- trigonal Ti2Sn3SSe9 in P3m1: r2SCAN+rVV10 unit cell volume 367.0 Å³, number of formula units Z 1
- rhombohedral ordered Mg0.5Zn0.5O in R3m: DFT-PBEsol unit cell volume (hexagonal axes) 142.3 Å³, number of atoms in the cell 12
- PtAg2Au3 in P4mm: DFT (LDA) unit cell volume (Z = 1) 96.60 Å³, volume per atom 16.10 Å³
- tetragonal V4MgO5 in I4/mmm: DFT (r2SCAN) unit cell volume (Z = 2) 196.2 Å³
- monoclinic TaTlSBr4 in C2: vdW-DF-cx unit cell volume (14 atoms) 407.7 Å³, volume per atom 29.12 Å³
- ReHg8As7P8 in P1: r2SCAN+rVV10 unit cell volume (Z = 1) 565.9 Å³
- tetragonal BiSrNO2 in I4/mcm: DFT-PBEsol unit cell volume (Z = 4) 297.3 Å³
- Cd3Bi2Br2 in P-1: r2SCAN+rVV10 unit cell volume 221.8 Å³, number of atoms in the cell 7
- ZnSc2Ni in P4/mmm: DFT-PBEsol unit cell volume (Z = 1) 66.52 Å³
- tetragonal RhRuZrY4N in I4mm: DFT (r2SCAN) unit cell volume 329.6 Å³, number of formula units Z 2
- rhombohedral ZnPdSrBa in R3m: r2SCAN+rVV10 unit cell volume (hexagonal axes, Z = 3) 418.9 Å³
- hexagonal GaNiU in P-62m: DFT (r2SCAN) unit cell volume (Z = 3) 156.0 Å³
- In3GaAsBi3 in Pmm2: AM05 unit cell volume (8 atoms) 276.9 Å³
- NaCl-type SnSe: SevenNet-0 (machine-learned potential) unit cell volume (8 atoms) 222.4 Å³, volume per atom 27.80 Å³
- orthorhombic Co3O5C in Amm2: r2SCAN+rVV10 unit cell volume (18 atoms) 212.6 Å³, volume per atom 11.81 Å³
- monoclinic Fe2Y2CSi2 in C2/m: DFT (r2SCAN) unit cell volume 214.2 Å³, number of formula units Z 2, volume per atom 15.30 Å³
- rhombohedral Ni2CoTeO6 in R3: DFT-PBE unit cell volume (hexagonal axes, 30 atoms) 322.7 Å³
- trigonal LaCaNaBr6 in P3: vdW-DF unit cell volume 266.4 Å³, number of atoms in the cell 9, volume per atom 29.61 Å³
- cubic ZrO2 in Fm-3m: DFT-PBE unit cell volume (Z = 4) 133.8 Å³, volume per atom 11.15 Å³
- tetragonal AuTa4 in I4/m: DFT (r2SCAN) unit cell volume 178.6 Å³, number of atoms in the cell 10
- LaScIn in P4/nmm: PET-OMAD-S (machine-learned potential) unit cell volume 171.9 Å³, number of formula units Z 2, volume per atom 28.65 Å³
- orthorhombic Co2Fe4PrP6 in Cmcm: DFT-PBE unit cell volume 664.6 Å³, number of atoms in the cell 52, volume per atom 12.78 Å³
- Mn5CoZn4 in P4/mmm: hybrid DFT (HSE06) unit cell volume 150.0 Å³, number of formula units Z 1, volume per atom 15.00 Å³
- tetragonal AgMo7 in P4/mmm: DFT (r2SCAN) unit cell volume (Z = 1) 126.7 Å³
- SrO2 in I4/mmm: DFT (LDA) unit cell volume 78.50 Å³, number of formula units Z 2
- monoclinic ZrNaRbSe3 in C2/c: r2SCAN+rVV10 unit cell volume 723.6 Å³, number of formula units Z 4, volume per atom 30.15 Å³
- CsCl-type LiHg in Pm-3m: rVV10 unit cell volume (Z = 1) 38.11 Å³
- La5CuIn4 in P4/mmm: DFT (r2SCAN) unit cell volume (Z = 1) 295.0 Å³
- rhombohedral AgCo in R-3m: DFT (LDA) unit cell volume (hexagonal axes, Z = 3) 79.20 Å³
- Sc3In2GaN6 in P3m1: PET-OMAD-S (machine-learned potential) unit cell volume 168.7 Å³, number of formula units Z 1, volume per atom 14.06 Å³
- Rb2CdZrO4 in I-4: DFT (LDA) unit cell volume 300.9 Å³, number of atoms in the cell 16
- 1T-HfTe2: DFT (r2SCAN) unit cell volume (Z = 1) 97.59 Å³